Calculated properties

Task: estimate the r2SCAN+U result for monoclinic Mn₃O₄F₂ (Cm).
Answer: energy separation to the next valence band of the same spin 0.08 eV

Q: What does r2SCAN+U give for trigonal LiMgMoCl₆ (P3̄1c)?
A: The energy separation to the next valence band of the same spin is 0.02 eV.

Q: What does r2SCAN+U give for triclinic Fe₆OF₁₁ (P1)?
A: The energy separation to the next valence band of the same spin is 0.20 eV and the depth of the opposite-spin valence-band top below the VBM is 0.02 eV.